First-principles data

PBEsol, harmonic run on AgBaTeF in P4/nmm finished: phonon ω_max (PBEsol) = 311 cm-1, PBEsol frequency of the most unstable phonon mode (negative, or 0 if no mode is unstable) = 0 cm-1, lowest zone-centre optic phonon wavenumber calculated with PBEsol (negative when imaginary) = 35 cm-1, constant-volume heat capacity at 298 K (PBEsol, harmonic approximation) = 96.4 J/(mol K)